r²SCAN predicts that orthorhombic Au$_4$SnGeSb$_2$ (space group Cmmm) has a volume of the conventional unit cell of 355.7 Å³, a number of formula units Z of 2 and a volume per atom of 22.23 Å³. PBE gives tetragonal Ba$_2$HfPbO$_6$ (space group P4/mmm) a volume of the unit cell (10 atoms) of 154.7 Å³. r²SCAN predicts that trigonal Li$_2$HfN$_2$ (space group P$\bar{3}$m1) has a unit cell volume (Z = 1) of 49.40 Å³ and a volume per atom of 9.880 Å³. PBE predicts that W3Pt2Al4 (space group C222) has a unit-cell volume of 277.9 Å³, a number of atoms in the cell of 18 and a volume per atom of 15.44 Å³. PBEsol gives orthorhombic Pb$_3$ZrTi$_2$O$_9$ (space group Pmm2) a cell volume V (Z = 1) of 199.8 Å³. SCAN gives cubic MgGa$_3$ (space group Pm$\bar{3}$m) a volume of the unit cell of 69.44 Å³ and a number of formula units Z of 1. r²SCAN gives orthorhombic ZrRhP (space group Pnma) a cell volume V (12 atoms) of 183.5 Å³ and a volume per atom of 15.29 Å³. r²SCAN+rVV10 gives Au3AsSe4 (space group Pmn21) a volume of the conventional unit cell of 419.5 Å³ and a number of formula units Z of 2. r²SCAN+D4 gives triclinic N$_3$O$_5$F (space group P1) a unit-cell volume (9 atoms) of 121.0 Å³. PBEsol predicts that Ca2ZrSnO6 (space group I4/m) has a unit cell volume (20 atoms) of 254.8 Å³ and a volume per atom of 12.74 Å³. r²SCAN gives hexagonal Mg$_7$Li (space group P$\bar{6}$m2) a cell volume of 175.9 Å³ and a number of formula units Z of 1. MACE-MPA-0 (machine-learned potential) gives hexagonal LaB$_2$C$_6$ (space group P6/mmm) a volume of the unit cell of 108.7 Å³, a number of formula units Z of 1 and a volume per atom of 12.07 Å³. PET-OMat-S (machine-learned potential) gives LaAl2SnSi (space group Cmcm) a volume of the conventional unit cell of 451.4 Å³, a number of formula units Z of 4 and a volume per atom of 22.57 Å³. PET-OMAD-S (machine-learned potential) predicts that tetragonal PbSnSe$_2$ (space group P4/mmm) has a cell volume V of 109.7 Å³ and a number of atoms in the cell of 4. rVV10 gives rhombohedral Li$_2$TeI$_6$ (space group R$\bar{3}$) a cell volume V (hexagonal axes) of 943.2 Å³ and a number of formula units Z of 3. r²SCAN predicts that cubic CdY$_3$C (space group Pm$\bar{3}$m) has a unit cell volume of 120.0 Å³, a number of formula units Z of 1 and a volume per atom of 24.00 Å³. rVV10 gives monoclinic H$_2$AlCoO$_4$ (space group Cm) a volume of the conventional unit cell (Z = 2) of 132.3 Å³ and a volume per atom of 8.266 Å³. SevenNet-0+D3(BJ) (machine-learned potential) predicts that orthorhombic Al$_3$NP$_2$ (space group Imm2) has a unit cell volume of 196.5 Å³ and a number of atoms in the cell of 12. HSE06 predicts that trigonal CaSnTeO$_6$ (space group P312) has a unit-cell volume of 121.2 Å³, a number of atoms in the cell of 9 and a volume per atom of 13.47 Å³. r²SCAN predicts that orthorhombic Zn$_5$Sc$_3$ (space group Cmmm) has a conventional cell volume of 277.7 Å³ and a number of formula units Z of 2. HSE06 gives orthorhombic Ti$_3$SiC (space group Cmcm) a cell volume (20 atoms) of 266.3 Å³. PBEsol predicts that monoclinic Bi$_3$Sb$_3$Te$_8$ (space group C2/m) has a unit cell volume (Z = 2) of 938.3 Å³. MACE-MPA-0 (machine-learned potential) predicts that Mn2Fe2Pd3 (space group Imm2) has a cell volume V (14 atoms) of 192.6 Å³ and a volume per atom of 13.75 Å³. HSE06 gives orthorhombic CsTaO$_3$ (cesium tantalate) (space group Cmmm) a unit cell volume of 295.6 Å³ and a number of formula units Z of 4.